Computed values

| Crystal | Space group | System | Theory | ΔE_ads(H2O) at the RPBE level [eV] | ΔE_ads(NH3) at the RPBE level [eV] | RPBE adsorption energy difference (H2O minus NH3) [eV] |
|---|---|---|---|---|---|---|
| Ni25RhPt5AuGe30BAs | Pm | (011) slab, slab: large | RPBE | -0.05 | -0.78 | 0.73 |